r2SCAN+rVV10 gives amorphous Si50La33Ti17 oxide (remark: a learned potential made the glass; this method failed its lab check; its conductivities tend to be low) an AF thermal conductivity at 600 K of 0.800 W m⁻¹ K⁻¹. r2SCAN+SOC predicts that Sn(Ti) (3-fold site) in rhombohedral Ti₈C₅ (R3̄m) (1 in 16) has a ΔE_sub of 2.3 eV. r2SCAN with HSE06 band edges predicts that v(In) in VInO₄-III has a zero-phonon line energy E_ZPL for capture of an electron by the defect with charge -2 of 2.72 eV, a relaxation energy for electron capture in charge state -2 of 1.26 eV, a ⟨ħω⟩ (e⁻ capture, initial q = -2) of 79 meV, a lower bound on the HR factor for electron capture at charge -2 of 15.9, a classical barrier for electron capture by multiphonon emission at a center of charge -2 of 0.42 eV and a PL band maximum ħω_max for radiative capture of a CBM electron in charge state -2 of 1.46 eV. r2SCAN gives Ta2MnPd9 (I4/mmm) (+2.4% uniaxial strain along [100], other dimensions held) (remark: not the ground state) an average nearest-neighbor distance ⟨d_NN⟩ of 2.760 Å, a minimum first-shell coordination distance d_min of Pd of 2.754 Å and a distance from palladium to the furthest atom in its first coordination sphere of 2.869 Å. HSE06 with spin–orbit coupling predicts that free carriers (electrons) in tetragonal ZrHfGe₂O₈ (I4̄m2) has a maximum power factor divided by relaxation time at 300 K with a Seebeck coefficient magnitude of at least 100 μV/K of 3.0 ×10¹⁰ W/(m K² s) and a maximum power factor divided by relaxation time at 600 K with a Seebeck coefficient magnitude of at least 100 μV/K of 8.3 ×10¹⁰ W/(m K² s). r2SCAN predicts that tetragonal InAu₂Y (I4/mmm) has a D(E) averaged from about 0.4 eV below to about 0.4 eV above E_F of 0.382 states/eV per atom and a highest phonon frequency at q = 0 for the cell used in the calculation of 163.4 cm-1. r2SCAN predicts that monoclinic OsCuPbO₅ (C2/c) has an absolute local spin moment on Cu including SOC of 0.18 μB and an absolute local spin moment on Os including SOC of 0.23 μB. r2SCAN+rVV10 gives Ag2PTeSe4 (P1) a C24 of -4.5 GPa, a C25 of 1.2 GPa, a C26 of -8.1 GPa, a C34 of -1.8 GPa, a C35 of 2.7 GPa and a C36 of -4.4 GPa.